Bi2P4O13 (C2/c, no. 15), Sn_Bi | HSE (remark: further charges may be stable) | transition level above valence band (+1/-1) 2.72 eV | transition level below conduction band (+1/-1) 3.61 eV
cadmium tellurate (P2/c, no. 13) | r²SCAN+SOC | valence spin splitting 0.00 meV | valence spin splitting coefficient α 0.00 eV Å | conduction spin splitting 0.00 meV | conduction spin splitting coefficient α 0.00 eV Å
CoNb3(PO4)6 (P1, no. 1) | r²SCAN+U | energy above hull 0.0 meV/atom | density 3.16 g/cm³
tin telluride (P6_3/mmc, no. 194) | GGA-PBEsol | density of states within about 0.2 eV of the Fermi level 0.199 states/eV per atom | mean Fermi velocity 6.677 10⁵ m/s | shear modulus (Hill average) 20.21 GPa | Young's modulus (Hill average) 52.59 GPa | elastic constant C11 54.08 GPa | elastic constant C12 29.48 GPa; vs expt.: SnTe (Fm-3m): shear modulus 19.7 GPa (ultrasonic pulse echo), Young's modulus 51.2 GPa (ultrasonic pulse echo)
K3NS2O6·H2O (P-1, no. 2) | HSE | calculated least direct gap 6.61 eV | calculated band gap with spin-orbit coupling 6.55 eV
Sr4InP (P4/mmm, no. 123) | r²SCAN | unscreened plasma energy of free electrons 1.65 eV | least unscreened plasma energy over polarisations 1.51 eV | lowest plasmon 5.84 eV | sunlight absorbed by an opaque piece 68 % | daylight through a 10 nm film 50 % | width of hyperbolic range 0.00 eV
Ta2Ga5 (P4/mbm, no. 127) | r²SCAN | bulk modulus 126 GPa
TlAgB2Br8 (R-3) | HSE | calculated band gap 4.61 eV
LaYSe3 (1 0 0) (Pnma, no. 62), Se-terminated, with Se and La beneath | r²SCAN+rVV10 | surface energy 0.58 J/m²
CaMg2Pt2 (I4/mmm, no. 139) | SCAN | formation energy -0.96 eV per atom
Hf2Mn5B4 (Fmmm, no. 69) | r²SCAN | elastic constant (C11) 376 GPa | elastic constant (C12) 113 GPa | elastic constant (C13) 40.8 GPa | elastic constant (C22) 300 GPa | elastic constant (C23) 151 GPa | elastic constant (C33) 301 GPa
C13H10N2O3 (P-1, no. 2) | r²SCAN+SOC | valence spin splitting 0.00 meV | valence spin splitting coefficient α 0.00 eV Å | conduction spin splitting 0.00 meV | conduction spin splitting coefficient α 0.00 eV Å
HfPd9Sn2 (P4/mmm, no. 123) | r²SCAN | wavelength (dip in reflectance) 600 nm | reflectance (dip in reflectance) 59 %
Ta6RhIr (Pm-3) | r²SCAN | volume 17.0 Å³ per atom
BiCoO(AsO4) (P-1, no. 2) | r²SCAN+U | largest spin moment within a sphere 2.60 μB
SrAg2In2 (I4/mmm, no. 139) | r²SCAN | electrons per atom (filled shells, Ag 4d) 9.8 | band centre from the Fermi level (filled shells, Ag 4d) -5.09 eV | electrons per atom (filled shells, In 5s) 1.4 | band centre from the Fermi level (filled shells, In 5s) -5.70 eV | electrons per atom (filled shells, In 5p) 2.7 | band centre from the Fermi level (filled shells, In 5p) -2.30 eV